Simulation summary

LaScSb in P4/nmm by r²SCAN+rVV10 => reflectance at a wavelength of 450 nm 37 %, reflectance at a wavelength of 550 nm 33 %, reflectance at a wavelength of 633 nm 39 %, reflectance at a wavelength of 650 nm 40 %
ScPt3Al2 in P63/mmc by r²SCAN => reflectance at a wavelength of 450 nm 43 %, reflectance at a wavelength of 550 nm 41 %, reflectance at a wavelength of 633 nm 46 %, reflectance at a wavelength of 650 nm 47 %
La3Au2Si3 in Cmcm by r²SCAN => reflectance at a wavelength of 450 nm 42 %, reflectance at a wavelength of 550 nm 46 %, reflectance at a wavelength of 633 nm 47 %, reflectance at a wavelength of 650 nm 47 %
TiNi4Cu in F-43m by r²SCAN => reflectance at a wavelength of 450 nm 63 %, reflectance at a wavelength of 550 nm 59 %, reflectance at a wavelength of 633 nm 66 %, reflectance at a wavelength of 650 nm 67 %
Ba2Pt3CuZn4 in P-4m2 by r²SCAN => reflectance at a wavelength of 450 nm 49 %, reflectance at a wavelength of 550 nm 52 %, reflectance at a wavelength of 633 nm 60 %, reflectance at a wavelength of 650 nm 61 %
Ag2Au4Zn5 in C2/m by r²SCAN => reflectance at a wavelength of 450 nm 76 %, reflectance at a wavelength of 550 nm 81 %, reflectance at a wavelength of 633 nm 84 %, reflectance at a wavelength of 650 nm 85 %
Ni8In2As in P4/mmm by r²SCAN => reflectance at a wavelength of 450 nm 51 %, reflectance at a wavelength of 550 nm 60 %, reflectance at a wavelength of 633 nm 66 %, reflectance at a wavelength of 650 nm 67 %
L10 FePd in P4/mmm by r²SCAN => reflectance at a wavelength of 450 nm 56 %, reflectance at a wavelength of 550 nm 59 %, reflectance at a wavelength of 633 nm 63 %, reflectance at a wavelength of 650 nm 63 %
CaAg2Au8 in C2/m by r²SCAN => reflectance at a wavelength of 450 nm 47 %, reflectance at a wavelength of 550 nm 71 %, reflectance at a wavelength of 633 nm 79 %, reflectance at a wavelength of 650 nm 80 %
Ca2Pt2Cd in Immm by r²SCAN => reflectance at a wavelength of 450 nm 42 %, reflectance at a wavelength of 550 nm 47 %, reflectance at a wavelength of 633 nm 43 %, reflectance at a wavelength of 650 nm 45 %
Ba2CaLaSe4 in P2/m by r²SCAN+rVV10 => reflectance at a wavelength of 450 nm 16 %, reflectance at a wavelength of 550 nm 11 %, reflectance at a wavelength of 633 nm 8 %, reflectance at a wavelength of 650 nm 7 %
La3Ni7Ga2 in R-3m by r²SCAN => reflectance at a wavelength of 450 nm 54 %, reflectance at a wavelength of 550 nm 55 %, reflectance at a wavelength of 633 nm 57 %, reflectance at a wavelength of 650 nm 58 %
Sr2Cu3AgSn4 in P-4m2 by r²SCAN => reflectance at a wavelength of 450 nm 42 %, reflectance at a wavelength of 550 nm 46 %, reflectance at a wavelength of 633 nm 64 %, reflectance at a wavelength of 650 nm 66 %
Cu4ZnAl3 in Pmma by r²SCAN => reflectance at a wavelength of 450 nm 73 %, reflectance at a wavelength of 550 nm 70 %, reflectance at a wavelength of 633 nm 68 %, reflectance at a wavelength of 650 nm 67 %
Pu2Ti2O5S2 in I4/mmm by r²SCAN => reflectance at a wavelength of 450 nm 20 %, reflectance at a wavelength of 550 nm 19 %, reflectance at a wavelength of 633 nm 18 %, reflectance at a wavelength of 650 nm 18 %
MgZrAu6 in C2/m by r²SCAN => reflectance at a wavelength of 450 nm 54 %, reflectance at a wavelength of 550 nm 57 %, reflectance at a wavelength of 633 nm 59 %, reflectance at a wavelength of 650 nm 60 %